CsK2Ho(PO4)2 (P-3m1, #164), interstitial oxygen (O(i)) by r²SCAN with HSE06 band edges → zero phonon line (hole capture at charge -1) 3.66 eV, classical barrier to nonradiative capture (hole capture at charge -1) 0.06 eV
InAl3As2P2 (Pm) by vdW-DF2 (remark: doubtful) → mean electron effective mass 0.36 electron masses
Cs3SrHg2F9 (P-3m1, #164) by r²SCAN → r2SCAN gap without the coupling 2.74 eV
Cs2RuO2Cl4 (I4/mmm), (100) surface, 14.5 Å film by r²SCAN+rVV10 → surface electron affinity 5.26 eV
LaEuCoH6 (F-43m, #216) by r²SCAN → mean Bader charge (La) 1.68 e, mean Bader charge (Eu) 1.37 e, mean Bader charge (Co) 0.32 e, mean Bader charge (H) -0.56 e
cubic Ta (110)/cubic Ge (110) interface by r²SCAN+rVV10 with HSE06 band edges (remark: this method failed a lab check: a barrier's change between two metals on one substrate) → electron barrier 0.558 eV, hole barrier 0.113 eV [experiment: Ta on Ge: Schottky barrier for electrons = 0.552 eV (n-type, sputtered, no nitrogen)]
tetragonal Ni3P (110)/W (110) [Im-3m] by r²SCAN+rVV10 → work of separation 4.26 J/m², shortest distance across 2.37 Å, contact potential -0.10 eV
LaWGe3 (P6_3/mmc, #194) by r²SCAN → absorption of a small sphere in water (400 to 700 nm) 8.4 μm²/μm³, absorption of a small sphere in water (700 to 1350 nm) 5.1 μm²/μm³